tetragonal AuTi$_{2}$ (#139) / r2SCAN-L / unit-cell volume 102.8 Å³ / number of formula units Z 2
TaAuAl (P63/mmc) / HSE12 / unit cell volume (Z = 2) 99.00 Å³
tetragonal CuPt$_{2}$Sc (#139) / PBEsol / cell volume V 119.5 Å³ / number of formula units Z 2 / volume per atom 14.93 Å³
rhombohedral NbTaCN (#160) / LDA / unit-cell volume (hexagonal axes) 128.2 Å³ / number of atoms in the cell 12 / volume per atom 10.68 Å³
monoclinic NiPt$_{2}$TiSi$_{4}$ (#6) / PBE / volume of the conventional unit cell (8 atoms) 118.9 Å³ / volume per atom 14.86 Å³
triclinic Na$_{4}$TeO$_{5}$ (#2) / PBEsol / volume of the conventional unit cell 246.9 Å³ / number of atoms in the cell 20
Ru7Al (Fm-3m) / optB86b-vdW / unit cell volume (32 atoms) 435.7 Å³ / volume per atom 13.61 Å³
monoclinic TlCsSiTe$_{3}$ (#12) / r2SCAN+rVV10 / unit cell volume (Z = 4) 922.1 Å³
Ru2AgP3 (Pm) / r2SCAN+rVV10 / unit cell volume 1064 Å³ / number of formula units Z 12
hexagonal Y$_{3}$RbTe$_{4}$ (#194) / r2SCAN+rVV10 / volume of the unit cell 521.8 Å³ / number of atoms in the cell 16
orthorhombic AuPd$_{2}$Ca$_{3}$ (#65) / PET-OMat-S (machine-learned potential) / unit cell volume (12 atoms) 275.0 Å³
rock-salt barium telluride (#225) / PBE / unit-cell volume 354.1 Å³ / number of atoms in the cell 8